First-principles data

| Compound | Symmetry | Method | Result |
|---|---|---|---|
| BaY2Si2O7F2 | P-1 | r2SCAN + SOC | valence spin splitting 0.00 meV; valence spin splitting coefficient α 0.00 eV Å; conduction spin splitting 0.00 meV; conduction spin splitting coefficient α 0.00 eV Å |
| Cd(H₂PO₂)₂ | #15 | r2SCAN + SOC | valence spin splitting 0.00 meV; valence spin splitting coefficient α 0.00 eV Å; conduction spin splitting 0.00 meV; conduction spin splitting coefficient α 0.00 eV Å |
| BaCuScTeSe₂ | #63 | r2SCAN + SOC | valence spin splitting 0.00 meV; valence spin splitting coefficient α 0.00 eV Å; conduction spin splitting 0.00 meV; conduction spin splitting coefficient α 0.00 eV Å |
| RbSc₃O₅ | #62 | r2SCAN + SOC | valence spin splitting 0.00 meV; valence spin splitting coefficient α 0.00 eV Å; conduction spin splitting 0.00 meV; conduction spin splitting coefficient α 0.00 eV Å |
| Ga₂Te₂ICl | #8 | r2SCAN + SOC | valence spin splitting 8 meV; valence spin splitting coefficient α 0.38 eV Å; conduction spin splitting 0.00 meV |
| KSF5 | Cc | r2SCAN + SOC | valence spin splitting 1 meV; conduction spin splitting 0.00 meV |
| C17H16O4S | Cc | r2SCAN + SOC | valence spin splitting 0.00 meV; conduction spin splitting 0.00 meV |
| Pb6CdTeO10 | C2221 | r2SCAN + SOC | valence spin splitting 16 meV; valence spin splitting coefficient α 0.18 eV Å; conduction spin splitting 17 meV; conduction spin splitting coefficient α 0.38 eV Å |
| TlPCl3 | P-1 | r2SCAN + SOC | valence spin splitting 0.00 meV; valence spin splitting coefficient α 0.00 eV Å; conduction spin splitting 0.00 meV; conduction spin splitting coefficient α 0.00 eV Å |
| NaBC₄O₈ | #63 | r2SCAN + SOC | valence spin splitting 0.00 meV; valence spin splitting coefficient α 0.00 eV Å; conduction spin splitting 0.00 meV; conduction spin splitting coefficient α 0.00 eV Å |
| SrCaZnF₆ | #163 | r2SCAN + SOC | valence spin splitting 0.00 meV; valence spin splitting coefficient α 0.00 eV Å; conduction spin splitting 0.00 meV; conduction spin splitting coefficient α 0.00 eV Å |
| C₁₃H₉NO₆ | #2 | r2SCAN + SOC | valence spin splitting 0.00 meV; valence spin splitting coefficient α 0.00 eV Å; conduction spin splitting 0.00 meV; conduction spin splitting coefficient α 0.00 eV Å |
| Na₂PbThSe₄ | #10 | r2SCAN + SOC | valence spin splitting 0.00 meV; valence spin splitting coefficient α 0.00 eV Å; conduction spin splitting 0.00 meV; conduction spin splitting coefficient α 0.00 eV Å |
| C12H14AgF6N6Sb | C2/c | r2SCAN + SOC | valence spin splitting 0.00 meV; valence spin splitting coefficient α 0.00 eV Å; conduction spin splitting 0.00 meV; conduction spin splitting coefficient α 0.00 eV Å |
| C₁₁H₆N₂O | #14 | r2SCAN + SOC | valence spin splitting 0.00 meV; valence spin splitting coefficient α 0.00 eV Å; conduction spin splitting 0.00 meV; conduction spin splitting coefficient α 0.00 eV Å |
| C18H13NO | C2/c | r2SCAN + SOC | valence spin splitting 0.00 meV; valence spin splitting coefficient α 0.00 eV Å; conduction spin splitting 0.00 meV; conduction spin splitting coefficient α 0.00 eV Å |